Computed values

ordered In<sub>0.5</sub>Al<sub>0.5</sub>O (space group R-3m, #166); DFT (r2SCAN); calculated energy band gap 0.00 eV
Li<sub>2</sub>B<sub>4</sub>O<sub>7</sub> (space group I4<sub>1</sub>cd, #110); BLYP; stiffness matrix element C33 42.8 GPa; stiffness matrix element C44 54.2 GPa; stiffness matrix element C66 52.2 GPa; vs measured: C33 = 54.7 GPa (single crystal, 298 K, plate resonance), C44 = 57.3 GPa (tetragonal), C66 = 46 GPa (single crystal)
reidite (ZrSiO<sub>4</sub>), Al-for-Zr substitution (Al<sub>Zr</sub>); r²SCAN with HSE06 band edges (remark: further charges may be stable); trap level E<sub>t</sub> − E<sub>v</sub> (0/-1) 1.27 eV; trap depth E<sub>c</sub> − E<sub>t</sub> (0/-1) 4.71 eV
CsKFeCl<sub>4</sub> (space group P2<sub>1</sub>, #4); r²SCAN+U+rVV10; magnitude of e²qQ/h at the K site 1.73 MHz; position of the highest-frequency peak in the potassium NQR spectrum 0.939 MHz; iron electric field gradient (V<sub>zz</sub>) 18.5 ×10²¹ V/m²; Fe quadrupolar asymmetry parameter η<sub>Q</sub> 0.20